Calculated properties

barium aluminum vanadium oxide (BaAlV2O8) [P-3m1, trigonal]
functional: r²SCAN
hyperbolic spectral bandwidth Δ(ħω): 0.00 eV
average interband ε₂ between 800 and 2500 nm: 1.5

NASICON lithium titanium phosphate, mobile electrons
functional: r2SCAN + SOC
remark: The electrons are so heavy that they may hop rather than move in bands, which the calculation assumes
(PF/τ)_max (300 K): 4.3 ×10¹⁰ W/(m K² s)
(PF/τ)_max (600 K): 5.6 ×10¹⁰ W/(m K² s)
(PF/τ)_max (900 K): 6.5 ×10¹⁰ W/(m K² s)

magnesium zinc cadmium selenide (MgZnCdSe3) [P1, triclinic]
functional: SOGGA
ΔEf: -0.75 eV atom⁻¹

ordered Hf0.5Zr0.5O2 [Pc, monoclinic], Sr_Hf-Mg_Hf pair, an ordered alloy
functional: HSE
remark: the host may rearrange around Mg_Hf(0)
complex binding energy for neutral pair from neutral constituents (positive if bound): 1.35 eV

Pd-Au-Ga compound PdAu2Ga4 [C2/m, monoclinic]
functional: r²SCAN
calculated SOC-corrected band gap: 0.00 eV

Na2C2 [I41/acd]
functional: r²SCAN
elastic tensor component C11: 52.1 GPa
elastic tensor component C12: 27.2 GPa
elastic tensor component C13: 17.4 GPa
elastic tensor component C33: 58.0 GPa
elastic tensor component C44: 13.5 GPa
elastic tensor component C66: 25.7 GPa

non-crystalline Si–N–O (40 at.% Si, 40 at.% N and 20 at.% O), holes trapped by the film itself, mean over sites
functional: r²SCAN
remark: the same calculation in HSE06 failed its lab check in oxides; a learned potential made the glass
(0/+1) charge transition level above the VBM: -0.09 eV

Ag-Ga compound Ag5Ga7 [C2/m, monoclinic]
functional: r²SCAN
free-carrier plasma frequency: 5.62 eV
RMS Fermi velocity: 8.46 ×10⁵ m/s
product of resistivity and mean free path: 14.3 ×10⁻¹⁶ Ω m²
plasma frequency along the direction where it is lowest: 4.76 eV
plasma frequency along the direction where it is highest: 6.71 eV
product of bulk resistivity and mean free path (ρ0λ) along the optimal axis: 10.6 ×10⁻¹⁶ Ω m²

TeOSe [P21/m, monoclinic], Sb_Se center, 1 in 8
functional: HSE06+D3(BJ)
calculated energy gap between occupied and unoccupied states: 0.836 eV
net spin magnetization integrated over the cell: 1 μB
largest local spin magnetic moment μ_spin: 0.421 μB

HfNi5 [Cmmm], on the lattice of HfPd5
functional: HSE12s
net magnetic moment μ: 0.75 μ_B/atom

Sr3In7Ga4 [C2/m]
functional: r²SCAN
Ga 4p PDOS per atom integrated over occupied states: 2.4
centroid of the occupied Ga 4p PDOS (EF = 0): -2.86 eV

CH5ClNO3PZn [P21/c, monoclinic]
functional: r2SCAN+rVV10
area-normalized exfoliation energy: 25.5 meV/Å²
exfoliation energy: 35 meV atom⁻¹
interlayer binding energy without relaxation of the isolated layer: 31.2 meV/Å²
monolayer ionization energy: 7.10 eV

NbAs6O12 [R-3]
functional: SevenNet-l3i5 (machine-learned potential)
bulk modulus: 4 GPa

SiP2O6F2 [P-3, trigonal]
functional: DFT-LDA
electron effective mass m*: 0.90 m_e

Bi2Si3O9 [P63/m, hexagonal]
functional: r²SCAN
remark: without LO-TO splitting
top zone-centre optical mode: 1078 cm⁻¹

Mg6Sn2Ge [Immm]
functional: r²SCAN
nearest-neighbour bond length d(Mg–Ge): 2.78 Å
nearest-neighbour bond length d(Mg–Sn): 2.90 Å

Nb2Li2Se3O [P3m1, trigonal]
functional: RPA@r2SCAN
ΔEf: -1.39 eV atom⁻¹

NiTlTeO6 [P42nm, tetragonal]
functional: r2SCAN+U
average Tl Bader charge: 1.77 e
average Ni Bader charge: 1.50 e
average Te Bader charge: 3.41 e
average O Bader charge: -1.11 e

Y-In-Sn compound YInSn [Cmcm, orthorhombic]
functional: r²SCAN
EFG Vzz (Y): 1.23 ×10²¹ V/m²
EFG asymmetry parameter η at the Y site: 0.18
EFG Vzz (In): -1.31 ×10²¹ V/m²
EFG asymmetry parameter η at the In site: 0.05
absolute value of the nuclear quadrupole coupling constant of indium: 24.5 MHz
frequency of the uppermost In NQR line: 4.08 MHz

Ba-Au-Al compound BaAu6Al [R-3m, rhombohedral]
functional: r²SCAN
real part of the relative permittivity at 633 nm: -4.8
imaginary part of the dielectric function at 633 nm: 22

yttrium gold germanide (YAuGe) [P63mc, hexagonal]
functional: r2SCAN+D4
ΔEf: -0.92 eV atom⁻¹

Ca4In3 [R-3]
functional: optPBE-vdW
remark: doubtful: it includes the strain energy of another functional's geometry
ΔEf: -0.45 eV atom⁻¹

La6Pd2O [P21/c]
functional: r²SCAN
volume per atom: 28.7 Å^3/atom

ScAsS3 [Pnma, orthorhombic], H_i center
functional: HSE
(-1/+1) charge transition level above the VBM: 1.45 eV
(-1/+1) charge transition level below the CBM: 0.14 eV